cubic TiRh4In3 (Im-3m) by r2SCAN meta-GGA -> unit-cell volume (16 atoms) 255.8 Å³
trigonal ordered Ga0.5Al0.5As (P3m1) by PET-OMAD-S (machine-learned potential) -> unit-cell volume (4 atoms) 91.31 Å³
Pu3As2N2 (C2/m) by r2SCAN meta-GGA -> unit-cell volume (Z = 2) 276.4 Å³, volume per atom 19.74 Å³
triclinic Ga6AsP4N (P1) by GGA-PBE -> unit-cell volume 233.8 Å³, number of atoms in the cell 12
Hf2ZrS3Te3 (P3m1) by r2SCAN+rVV10 -> unit-cell volume 238.0 Å³, number of formula units Z 1
orthorhombic LaCoIrAsP (C222) by PET-OMat-S (machine-learned potential) -> unit-cell volume 359.6 Å³, number of atoms in the cell 20, volume per atom 17.98 Å³
cubic CuIn2O4 (Fd-3m) by GGA-PBEsol -> unit-cell volume (56 atoms) 707.9 Å³
tetragonal K2Ca2SbBi (P4mm) by PBEsol+D3(BJ) -> unit-cell volume (6 atoms) 218.0 Å³
tetragonal CdPt5P (P4/mmm) by GGA-PBEsol -> unit-cell volume (7 atoms) 108.1 Å³, volume per atom 15.44 Å³
rhombohedral As2FeAlO6 (R3m) by GGA-PBEsol -> unit-cell volume (hexagonal axes, 30 atoms) 362.7 Å³
monoclinic Er3FeSi3 (C2/m) by r2SCAN meta-GGA -> unit-cell volume 541.0 Å³, number of formula units Z 4, volume per atom 19.32 Å³
CuPt-ordered Ga2PAs by PW91 -> unit-cell volume (hexagonal axes) 270.3 Å³, number of formula units Z 3
cubic FeCo2Pb (Fm-3m) by BEEF-vdW -> unit-cell volume (Z = 4) 232.7 Å³
tetragonal SrPb2Bi (P4/mmm) by r2SCAN meta-GGA -> unit-cell volume 127.3 Å³, number of atoms in the cell 4, volume per atom 31.83 Å³
orthorhombic Na2SiN2 (Pbcn) by r2SCAN meta-GGA -> unit-cell volume 248.0 Å³, number of formula units Z 4, volume per atom 12.40 Å³
trigonal TiBr2 (P-3m1) by optB86b-vdW -> unit-cell volume (3 atoms) 72.99 Å³
Au2ZnSiS4 (I-42m) by HSE06 hybrid DFT -> unit-cell volume (Z = 2) 329.5 Å³, volume per atom 20.59 Å³
hexagonal Ti4Ga3 (P6/mmm) by DFT-LDA -> unit-cell volume (7 atoms) 103.4 Å³, volume per atom 14.78 Å³
UHf3C4 (C2/m) by r2SCAN meta-GGA -> unit-cell volume 1273 Å³, number of formula units Z 12
monoclinic La4Os4AlGa (C2) by r2SCAN meta-GGA -> unit-cell volume 452.5 Å³, number of formula units Z 2, volume per atom 22.62 Å³
BaLa5AlSnO2 (P4/mmm) by r2SCAN+rVV10 -> unit-cell volume 263.3 Å³, number of formula units Z 1
rhombohedral Sr2AgO2Cl (R-3m) by GGA-PBEsol -> unit-cell volume (hexagonal axes, 18 atoms) 390.8 Å³, volume per atom 21.71 Å³
orthorhombic TaRh (Pmma) by r2SCAN meta-GGA -> unit-cell volume (4 atoms) 62.88 Å³
Ti2MoB6 (R-3m) by GGA-PBEsol -> unit-cell volume (hexagonal axes, Z = 3) 226.8 Å³, volume per atom 8.399 Å³